DFT results

Q: What does r2SCAN give for TiPtZn (No. 194) (remark: The state that began with all its spins parallel has lost its moments, and lies 16 meV per spin above this order in r2SCAN, which is far more than parallel spins do in the model. So its spins don't follow the model, and none of these values can be relied on)?
A: The Curie–Weiss temperature is 60 K.